Q: What does r2SCAN give for orthorhombic Cu₂₄Al₇Ge [Imm2]?
A: The conventional cell volume is 773.1 Å³ and the number of atoms in the cell is 64.

Task: estimate the LDA result for bcc In.
Answer: unit cell volume (2 atoms) 50.08 Å³ and volume per atom 25.04 Å³

Q: What does r2SCAN give for cubic LuNi₄Bi [F4̄3m]?
A: The unit cell volume (24 atoms) is 350.9 Å³ and the volume per atom is 14.62 Å³.

Task: estimate the PBEsol result for tetragonal Ti₃Ir₂Pt [P4/mmm].
Answer: volume of the unit cell (Z = 1) 88.65 Å³